We ran r2SCAN on Sr₂ZnSe₂F₂ (space group P4̄m2, No. 115) and found that its unit-cell volume (Z = 1) is 145.2 Å³.
We ran HSE06 on CaP2GeO6 (space group R-3) (remark: doubtful: the cell's symmetry or starting geometry may have kept it from a lower structure) and found that its volume of the unit cell (hexagonal axes, Z = 3) is 418.7 Å³.
When Cu₂FeBr₄ (space group I4̄2m, No. 121) is calculated with r2SCAN, the volume of the conventional unit cell (14 atoms) is 359.2 Å³.
We ran r2SCAN on CaIrPtGe₂ (space group P4/nmm, No. 129) and found that its volume of the conventional unit cell is 182.9 Å³, its number of formula units Z is 2 and its volume per atom is 18.29 Å³.
We ran r2SCAN+SOC on Zr₈AgAuIn₂ (space group C2/m, No. 12) and found that its volume of the unit cell (24 atoms) is 519.9 Å³.
We ran r2SCAN on ThPd5Cd2 (space group I4/mmm) and found that its unit-cell volume (Z = 2) is 284.0 Å³.
We ran PBE on ordered Ba₀.₇₅Ca₀.₂₅F₂ (space group Pm3̄m, No. 221) and found that its cell volume is 225.8 Å³, its number of atoms in the cell is 12 and its volume per atom is 18.81 Å³.
We ran SevenNet-0 (machine-learned potential) on ErTl (space group Pm-3m) and found that its unit-cell volume is 53.74 Å³ and its number of formula units Z is 1.
We ran r2SCAN on kieserite-type ZnSeO₄·H₂O and found that its unit-cell volume (Z = 4) is 385.6 Å³ and its volume per atom is 10.71 Å³.
When CaCu₂O₄ (space group I4₁/a, No. 88) is calculated with PBE, the cell volume (Z = 4) is 318.4 Å³.
When AgGa₃ (space group Pm3̄m, No. 221) is calculated with r2SCAN+rVV10, the cell volume V is 69.40 Å³ and the number of atoms in the cell is 4.
When KMn2Cl6 (space group C2/m) is calculated with r2SCAN+U+rVV10, the volume of the conventional unit cell (Z = 2) is 477.5 Å³ and the volume per atom is 26.53 Å³.